Simulation summary

Formula; Space group; Functional; Remark; Result
LiIrIn₂; Fm-3m; PET-OMAD-S (machine-learned potential); -; "conventional cell volume (Z = 4) 267.9 Å³; volume per atom 16.74 Å³"
Ca₃MgSi₆; Pm; HISS; -; "unit cell volume 243.9 Å³; number of formula units Z 1"
C15 NbCr₂; Fd-3m; SG4; -; unit cell volume (24 atoms) 324.6 Å³
HfSnS2Se2; C2; PET-OMat-S (machine-learned potential); -; cell volume (Z = 2) 395.2 Å³
Ba3Ti2SnO9; P4/mmm; rigid-ion Morse (force field); -; "unit cell volume 198.6 Å³; number of atoms in the cell 15; volume per atom 13.24 Å³"
YBiO₄; P4/nbm; HSE06+D3; -; "cell volume V (Z = 2) 151.7 Å³; volume per atom 12.64 Å³"
W₂Mo₂Ni; P1; DFT-PBEsol; doubtful: it relaxed to a cell whose proportions differ from the given one's by over 8%; unit cell volume (Z = 1) 73.41 Å³
FrMnF₄; P4/n; r²SCAN+U; -; "cell volume V (24 atoms) 417.1 Å³; volume per atom 17.38 Å³"
PdTa₂S₄TeSe; Cm; rev-vdW-DF2; -; unit cell volume (18 atoms) 378.9 Å³
epsilon-nickel nitride; -; DFT-PBE; -; "unit cell volume 79.18 Å³; number of atoms in the cell 8"
BaMo₂O₂(P₂O₇)₂; P2₁/c; r²SCAN+U; -; "volume of the conventional unit cell 610.9 Å³; number of atoms in the cell 46"
Y₄TaN₅; I4/m; DFT-r2SCAN; -; "unit cell volume 270.2 Å³; number of atoms in the cell 20; volume per atom 13.51 Å³"
Ag₂Cu₅; R-3m; DFT-r2SCAN; -; "cell volume (hexagonal axes) 279.3 Å³; number of atoms in the cell 21; volume per atom 13.30 Å³"
CdI2-type zirconium diselenide; -; DFT-PBE; -; unit cell volume (3 atoms) 86.37 Å³
V₃Ag₄; Fmmm; SevenNet-l3i5 (machine-learned potential); doubtful: the cells may differ in a second way, such as a distortion that only some of them made, so their differences needn't come from the stated change; "cell volume (Z = 4) 440.3 Å³; volume per atom 15.72 Å³"
LuInB₂O₆; R-3; TM; -; "cell volume (hexagonal axes, 30 atoms) 329.7 Å³; volume per atom 10.99 Å³"